Calculated properties

Task: estimate the HSE06 result for the Li_C defect in 4H-SiC (#186) (site 2a at 0 0 0.19) (remark: further charges may be stable).
Answer: transition level above valence band (+3/+2) 1.34 eV, transition level below conduction band (+3/+2) 1.80 eV, transition level above valence band (+2/+1) 1.46 eV, transition level below conduction band (+2/+1) 1.68 eV, transition level above valence band (+1/0) 2.04 eV and transition level below conduction band (+1/0) 1.11 eV

Q: What does HSE06 give for the Va_Si defect in wurtzite-stannite Cu2ZnSiS4 (remark: further charges may be stable)?
A: The transition level above valence band (-2/-3) is 1.77 eV, the transition level below conduction band (-2/-3) is 0.89 eV, the transition level above valence band (-3/-4) is 2.26 eV and the transition level below conduction band (-3/-4) is 0.41 eV.

Task: estimate the r²SCAN with HSE06 band edges result for the Ba_i defect in BaIn2O4 (#11) (remark: further charges may be stable).
Answer: transition level above valence band (+2/+1) 3.58 eV, transition level below conduction band (+2/+1) 0.12 eV, transition level above valence band (+1/0) 3.67 eV and transition level below conduction band (+1/0) 0.03 eV

Q: What does HSE06 give for the O_i defect in BaAg2O2 (#141) (remark: further charges may be stable)?
A: The transition level above valence band (0/-2) is 1.81 eV and the transition level below conduction band (0/-2) is 1.25 eV.

Task: estimate the r²SCAN with HSE06 band edges result for La on Ca's site in CaTi2O5 (Pbam) (remark: further charges may be stable; Its formation energy is below zero at every Fermi level, so either the crystal takes up this defect in bulk, or a competing phase that would limit it isn't listed).
Answer: transition level above valence band (+1/0) 3.69 eV and transition level below conduction band (+1/0) 0.60 eV

Q: What does r²SCAN with HSE06 band edges give for the Co_Al defect in CdAl4As4Se (#160) (site 3a at 0 0 0.4)?
A: The transition level above valence band (+1/0) is 0.32 eV, the transition level below conduction band (+1/0) is 1.92 eV, the transition level above valence band (0/-1) is 0.78 eV and the transition level below conduction band (0/-1) is 1.46 eV.

Task: estimate the r²SCAN with HSE06 band edges result for the Er_Zr defect in ferroelectric orthorhombic ZrO2 (remark: 4f levels left out).
Answer: transition level above valence band (+1/0) 0.73 eV, transition level below conduction band (+1/0) 4.76 eV, transition level above valence band (0/-1) 0.74 eV and transition level below conduction band (0/-1) 4.76 eV

Q: What does r²SCAN+rVV10 with HSE06 band edges give for interstitial H in Cd2AsCl2 (P21/c)?
A: The transition level above valence band (+1/-1) is 0.79 eV and the transition level below conduction band (+1/-1) is 1.11 eV.

Q: What does DD-RSH-CAM give for the O_i defect in Ca2B6O11 (#14) (remark: further charges may be stable)?
A: The transition level above valence band (0/-1) is 4.29 eV, the transition level below conduction band (0/-1) is 5.67 eV, the transition level above valence band (-1/-2) is 5.61 eV and the transition level below conduction band (-1/-2) is 4.35 eV.

Task: estimate the DD-RSH-CAM result for the F_O defect in PdSeO3 (#11) (site 4f at 0.3 0.54 0.29).
Answer: transition level above valence band (+1/0) 2.24 eV, transition level below conduction band (+1/0) 2.25 eV, transition level above valence band (0/-1) 2.81 eV and transition level below conduction band (0/-1) 1.67 eV

Q: What does r²SCAN with HSE06 band edges give for interstitial H in AgSnO(AsO4) (C2/c)?
A: The transition level above valence band (+1/0) is 2.25 eV and the transition level below conduction band (+1/0) is 0.04 eV.

Task: estimate the HSE06 result for Al on Ge's site in SrGeO3 (P-1) (site 2i at 0.24 0.2 0.86).
Answer: transition level above valence band (+1/0) 0.96 eV, transition level below conduction band (+1/0) 4.29 eV, transition level above valence band (0/-1) 1.44 eV and transition level below conduction band (0/-1) 3.81 eV

Task: estimate the r²SCAN with HSE06 band edges result for the H_i defect in orthorhombic CaSiN2.
Answer: transition level above valence band (+1/-1) 2.80 eV and transition level below conduction band (+1/-1) 1.95 eV

Q: What does HSE06 give for the Bi_i defect in Bi3GaS6 (#36)?
A: The transition level above valence band (+3/+1) is 1.47 eV and the transition level below conduction band (+3/+1) is 0.67 eV.

Q: What does HSE06 give for the Ir_Hf defect in non-crystalline Hf16.67Si16.67O66.67 (mean over sites) (remark: this method failed its lab check; a learned potential made the glass)?
A: The transition level above valence band (+1/0) is 1.58 eV, the transition level below conduction band (+1/0) is 4.36 eV, the transition level above valence band (0/-1) is 2.48 eV, the transition level below conduction band (0/-1) is 3.46 eV, the transition level above valence band (-1/-2) is 4.07 eV and the transition level below conduction band (-1/-2) is 1.87 eV.

Task: estimate the HSE06 result for the Na_i defect in Na2PtSe2 (#36).
Answer: transition level above valence band (+1/0) 1.76 eV and transition level below conduction band (+1/0) 0.06 eV

Q: What does HSE06 give for Ge on P's site in Ba2In5P5 (Pnma) (site 4c at 0.3 0.25 0.12)?
A: The transition level above valence band (0/-1) is 0.03 eV and the transition level below conduction band (0/-1) is 0.83 eV.

Q: What does DD-RSH-CAM give for the P_Si defect in La4Si2O7Se3 (#141)?
A: The transition level above valence band (+1/-1) is 3.20 eV and the transition level below conduction band (+1/-1) is 0.70 eV.

Q: What does r²SCAN with HSE06 band edges give for the C_O defect in Ba3Ti2O7 (#42) (site 16e at 0.24 0.09 0.27)?
A: The transition level above valence band (-1/-2) is 2.81 eV and the transition level below conduction band (-1/-2) is 1.06 eV.

Task: estimate the HSE06 result for the Va_Cu defect in ordered CuIn0.5Al0.5S2 (#82) (site 2c at 0 0.5 0.25).
Answer: transition level above valence band (0/-1) 0.14 eV and transition level below conduction band (0/-1) 1.92 eV

Q: What does HSE06 give for Ge on P's site in ZnP4 (P41212) (site 8b at 0.07 0.68 0.8)?
A: The transition level above valence band (0/-1) is 0.01 eV and the transition level below conduction band (0/-1) is 1.54 eV.

Task: estimate the HSE06 result for the Al_Mg defect in MgGa2SiN4 (#121).
Answer: transition level above valence band (+1/0) 4.15 eV and transition level below conduction band (+1/0) 0.05 eV

Task: estimate the r²SCAN with HSE06 band edges result for interstitial H in KGaH4 (Pnma).
Answer: transition level above valence band (+1/0) 3.52 eV and transition level below conduction band (+1/0) 2.72 eV

Task: estimate the HSE06 result for the Tm_i defect in RbTmO2 (#166) (remark: 4f levels left out).
Answer: transition level above valence band (+3/+1) 3.58 eV and transition level below conduction band (+3/+1) 1.57 eV